First-principles data

r²SCAN run on Nb2Ni2Al (space group Cmmm, #65) finished: elastic modulus c11 = 289 GPa, elastic modulus c12 = 140 GPa, elastic modulus c13 = 157 GPa, elastic modulus c22 = 324 GPa, elastic modulus c23 = 99.7 GPa, elastic modulus c33 = 265 GPa
r2SCAN+U and HSE06 run on MnScF7 (space group P21) finished: ε∞ = 2.65, ε_ionic = 7.06, refractive index = 1.63, linear birefringence = 0.029, sub-bandgap reflectance = 0.057, αel = 9.14 Å³ per formula unit
HSE run on LaSbO3 (space group Pnma) finished: magnetic moment = 0.00 μ_B/atom
the study of a defect (r2SCAN, against HSE06's band edges) run on orthorhombic SrSnO3 (space group Pnma, #62), H interstitial defect (H_i) finished: defect formation energy E_f (EF at midgap, most favorable chemical potentials) = 0.16 eV
r²SCAN run on Sr4Au5Zn2 (space group P2/m, #10) finished: ħω_p (intraband, unscreened) = 3.98 eV, smallest principal Drude plasma energy ħω_p = 3.77 eV, lowest bulk plasmon energy = 8.04 eV, plasmonic quality factor −ε1/ε2 at 633 nm = 0.66, solar-weighted absorptance of an optically thick sample = 38 %, daylight transmittance of a 10 nm film = 43 %
r²SCAN run on KV2TeO8 (space group C2/m, #12) finished: reflectance at a wavelength of 450 nm = 14 %, reflectance at a wavelength of 550 nm = 9 %, reflectance at a wavelength of 633 nm = 9 %, reflectance at a wavelength of 650 nm = 9 %
r²SCAN run on Sc2Rh4GaAl (space group P4/mmm, #123) (remark: metallic, and in good metals electrons carry most of the heat) finished: bulk/shear modulus ratio = 1.95, longitudinal elastic wave velocity (vl) = 6.01 km/s, transverse acoustic velocity = 3.32 km/s, average speed of sound = 3.70 km/s, Debye temperature = 449 K, minimum lattice thermal conductivity = 1.2 W m⁻¹ K⁻¹
r2SCAN+U run on Cu2NiO2 (space group C2/c) finished: average vibrational frequency of the copper atoms = 162 cm-1, average vibrational frequency of the nickel atoms = 206 cm-1, average vibrational frequency of the oxygen atoms = 477 cm-1
r²SCAN run on Y3Mg7 (space group C2/m, #12) (remark: metallic, and in good metals electrons carry most of the heat) finished: bulk/shear modulus ratio = 1.85, longitudinal elastic wave velocity (vl) = 5.02 km/s, transverse acoustic velocity = 2.82 km/s, average speed of sound = 3.13 km/s, Debye temperature = 317 K, minimum lattice thermal conductivity = 0.68 W m⁻¹ K⁻¹
PET-OMat-S (machine-learned potential) run on Y2Al3Si2 (space group C2/m, #12) finished: polycrystalline shear modulus in the Voigt-Reuss-Hill approximation = 61.32 GPa, Hill-averaged Young's modulus = 147.1 GPa, isotropic Poisson ratio (VRH) = 0.199, vL (polycrystal) = 6.473 km/s, speed of sound (shear waves, polycrystal) = 3.966 km/s, θD from the mean sound velocity = 487.1 K
r²SCAN run on YPd7Bi2 (space group I4/mmm) finished: Fermi-level DOS including spin-orbit effects = 0.30 per eV per atom
r²SCAN run on Mg4RhSn2 (space group Cmmm) finished: hyperbolic bandwidth = 0.00 eV, average interband ε₂ between 800 and 2500 nm = 22
GGA-PBEsol run on HfMn2Al5 (space group I4/mmm) finished: current-weighted electron mean free path at 300 K = 9.5 nm, transport spin polarization P (majority minus minority) = 1 %
r²SCAN run on LiAcPH (space group P4/nmm, #129) finished: E above hull = 0.0 meV/atom, atomisation energy per atom = 3.82 eV atom⁻¹, mass density = 5.96 g/cc, formation energy with SOC = -1.112 eV atom⁻¹
r2SCAN+SOC run on Sr2WN3 (space group P-1), holes (remark: The undoped crystal's own electrons and holes change the coefficient by 10 μV/K or more up to 10¹⁹ per cm³ at 900 K, and the second set's often at heavier doping and lower temperature too. Those values, of which some even have their sign reversed, hang on the gap, and on giving electrons and holes the same relaxation time. r2SCAN usually makes a gap too narrow. HSE06 gives these bands a gap of 1.71 eV) finished: peak relaxation-time-normalized power factor at 300 K = 10 ×10¹⁰ W/(m K² s), peak relaxation-time-normalized power factor at 600 K = 9.2 ×10¹⁰ W/(m K² s), peak relaxation-time-normalized power factor at 900 K = 7.2 ×10¹⁰ W/(m K² s)
HSE06+SOC run on BaHf(AsO4)2 (space group C2/m), electrons finished: thermopower S with 1e+18 carriers/cm³ at 900 K = -656 μV/K, thermopower S with 1e+19 carriers/cm³ at 900 K = -458 μV/K, thermopower S with 1e+20 carriers/cm³ at 900 K = -268 μV/K, thermopower S with 1e+21 carriers/cm³ at 900 K = -96 μV/K
SevenNet-l3i5 (machine-learned potential) run on Mg4SnSe5 (space group R-3m), +3.38% shear strain between [0001] and [11-20] finished: strain energy Es = 2.529 meV/atom, shear stress τ = 1.076 GPa
r²SCAN run on ordered IrGe0.5Si0.5 (space group P21/c, #14) finished: Fermi-level DOS including spin-orbit effects = 0.41 per eV per atom
r²SCAN run on Ta2NbRuPt2 (space group Pmma, #51) finished: principal component of the electric field gradient at the tantalum site = 8.11 ×10²¹ V/m², magnitude of CQ(Ta) = 621 MHz, highest NQR transition frequency for Ta = 132 MHz, principal component of the electric field gradient at the niobium site = 3.80 ×10²¹ V/m², EFG asymmetry parameter η at the Nb site = 0.05
r2SCAN+rVV10 run on La5ZnTe4 (space group I4/m, #87) finished: average La Bader charge = 1.46 e, average Zn Bader charge = -1.61 e, average Te Bader charge = -1.43 e
r2SCAN+rVV10 run on Mg2In2Se4S (space group P-3m1, #164) finished: hole effective mass mh* in the (001) plane = 1.2 m_0
r2SCAN+rVV10 run on RbOsH2Br8 (space group P-1, #2) finished: electron effective mass m* = 4.30 m_0
r²SCAN run on TiNbMo (space group I4mm, #107) finished: imaginary part of the interband dielectric function at 3 eV = 19, imaginary part of the interband dielectric function at 5 eV = 14
GGA-PBEsol run on AgAl2B6 (space group P6/mmm) finished: softest optical mode frequency at q = 0 (negative if unstable) = 127.5 cm-1, ρab (phonon-limited, 300 K) = 17.18 μΩ·cm, ρc (phonon-limited, 300 K) = 9.202 μΩ·cm, electron-phonon coupling constant λ = 0.599, electronic mean free path ℓ at 300 K = 10.36 nm
r²SCAN run on CrSi4P4 (space group P1) finished: shortest Si–P bond length = 2.22 Å, shortest Cr–P bond length = 2.39 Å
r2SCAN+rVV10 run on Y3Ag4InS8 (space group R-3m) finished: E_f = -1.27 eV atom⁻¹
r²SCAN run on Fe5Co (space group P-1) finished: E_f = -0.07 eV atom⁻¹
r2SCAN's bands fitted to HSE06's (with spin-orbit coupling) run on YSb (space group P-6m2) finished: Eg used (HSE06+SOC, < 0 for band overlap) = -0.06 eV
r²SCAN run on Np2Pd2In (space group P4/mbm, #127), Ga-for-In substitution (Ga_In), substitution level 1/6 (remark: not the ground state; doubtful: the cells may be in different spin or electronic states, so their differences needn't come from the stated change) finished: D(E) averaged from about 0.4 eV below to about 0.4 eV above EF = 0.786 states/eV per atom, spin polarization around the Fermi energy = 30.94 %, total magnetic moment per cell = 47.22 μ_B
GGA-PBEsol run on Y5AuCu4 (space group P4/mmm, #123), (101) surface, thickness t = 10.2 Å finished: D(E) averaged from about 0.2 eV below to about 0.2 eV above EF = 0.691 states/eV per atom
HSE06+SOC run on ordered WSe0.5S1.5 (space group Pm, #6) finished: intrinsic Seebeck coefficient at 900 K with DOS scattering = 392 μV/K
r²SCAN run on Sc6PdIn2 (space group P-62m) finished: d(log moment)/d(log volume) = -0.27, K = 72.7 GPa